Calculated properties

1. Ta<sub>2</sub>Fe [P-3m1, No. 164], at 2.5 GPa: SevenNet-l3i5 (machine-learned potential) lowest optical-branch frequency at the BZ center (negative for an imaginary mode) 20.24 cm^-1
2. tantala (Ta<sub>2</sub>O<sub>5</sub>) [Pmmn, No. 59], at 20 GPa: PBEsol lowest optical-branch frequency at the BZ center (negative for an imaginary mode) -119.0 cm^-1
3. Mg3Y2O6 [R3m]: MACE-MPA-0+D3(BJ) (machine-learned potential) lowest optical-branch frequency at the BZ center (negative for an imaginary mode) 63.23 cm^-1
4. CdNbAu<sub>2</sub> [P4/mmm, No. 123]: SevenNet-0 (machine-learned potential) lowest optical-branch frequency at the BZ center (negative for an imaginary mode) 48.62 cm^-1
5. BaLa<sub>2</sub>O<sub>4</sub> [Fd-3m, No. 227]: PET-OMat-S (machine-learned potential) lowest optical-branch frequency at the BZ center (negative for an imaginary mode) 69.14 cm^-1, lattice thermal conductivity at 300 K, averaged over x, y and z 4.706 W/m·K, direction-averaged lattice contribution to the thermal conductivity at 300 K with every element isotopically pure 4.710 W/m·K
6. Al<sub>4</sub>GaInN<sub>3</sub>P<sub>3</sub> [Cm, monoclinic], -3% strain applied along the [100] axis: PBEsol lowest optical-branch frequency at the BZ center (negative for an imaginary mode) 86.32 cm^-1
7. Cd<sub>6</sub>ZnTe<sub>7</sub> [R3m, No. 160]: Stillinger-Weber (force field) lowest optical-branch frequency at the BZ center (negative for an imaginary mode) 20.97 cm^-1
8. BaSrPdAg [Amm2, No. 38], +2% biaxial strain parallel to (001): PBEsol lowest optical-branch frequency at the BZ center (negative for an imaginary mode) 61.21 cm^-1